Crystal & Space group & System & measured & Theory & Result \\
\hline
zinc-blende CdTe & F-43m & +1% biaxial strain in the (001) plane & unstrained CdTe (F-43m): density 5.85 g/cm³ (300 K) & PBEsol & theoretical density 5.765 g/cm3; average nearest-neighbor distance ⟨d_NN⟩ 2.821 Å; minimum first-shell coordination distance d_min of Cd 2.821 Å; distance from cadmium to the furthest atom in its first coordination sphere 2.821 Å; strain along the (001) plane normal -1.358 % \\
LiBaBi2Br & P4/nmm, No. 129 & - & - & r2SCAN+rVV10 & theoretical density 6.97 g/cm3; cohesive energy E_c 3.26 eV per atom; density of states at the Fermi energy 0.358 per eV per atom \\